First-principles data

Q: What does r²SCAN+rVV10 give for Tl2CdSnS4 (space group I-42m) (at 300 K)?
A: The lattice thermal conductivity along the a axis is 0.35 W/mK, the lattice thermal conductivity along [010] is 0.35 W/mK and the c-axis lattice thermal conductivity is 1.4 W/mK.

Task: estimate the r²SCAN+U result for ZnFeTi(PO4)3 (space group R3c) (at 300 K).
Answer: lattice thermal conductivity 1.9 W/mK, lattice thermal conductivity κ_pure of isotopically pure material 1.9 W/mK, lattice thermal conductivity at a crystallite size of 100 nm 1.7 W/mK, lattice thermal diffusivity αL 0.86 mm²/s, volumetric heat capacity at constant volume 2.26 MJ/(m³ K) and heat-capacity-weighted anharmonic linewidth (% of frequency) 4.1